First-principles data

With HSE06+SOC, we obtain for holes in Cd4ZnO5 in I4 a thermopower at room temperature for a doping level of 1e+18 cm⁻³ of 728 uV/K, a thermopower at room temperature for a doping level of 1e+19 cm⁻³ of 531 uV/K, a thermopower at room temperature for a doping level of 1e+20 cm⁻³ of 338 uV/K and a thermopower at room temperature for a doping level of 1e+21 cm⁻³ of 173 uV/K.

Calculations on tetragonal ordered Sr3Al0.5Ga0.5O in #123 (P4/mmm order with 33% unlike pairs) with HSE06 hybrid DFT yield a computed energy band gap of 0.00 eV.

With SG4, we obtain for WAu3 in Pmmm (on the lattice of WPt3) a N(E) within ~0.2 eV of E_F of 0.526 states/eV per atom and an average v_F of 4.654 10⁵ m/s.

With r2SCAN meta-GGA, we obtain for the (110) facet of cubic IrPtSi in #216 (8.0 Å film) a workfunction of 5.13 eV.

Calculations on Y4CuAg2In in R-3m with r2SCAN meta-GGA yield a cell volume per atom of 23.8 Å³ per atom.

With r²SCAN+rVV10, we obtain for monoclinic RbBaAsS4 in #11 a B/G of 1.67, a speed of longitudinal sound waves of 3.03 km/s, a shear sound velocity of 1.75 km/s, an average acoustic velocity of 1.94 km/s, a Debye characteristic temperature of 188 K and a minimum lattice thermal conductivity of 0.38 W/(m·K).

With r²SCAN+U, we obtain for tetragonal Zn3MnFe8O16 in #115 a cell volume per atom of 10.8 Å³ per atom.

With r²SCAN+rVV10, we obtain for monoclinic C3H7ClOSn in #14 an energy offset between the first and second valence bands of 0.00 eV.